DFT results

## Tl2NpPuS4 [P2/m]
r²SCAN+rVV10 results
formation energy from the elements: -1.51 eV atom⁻¹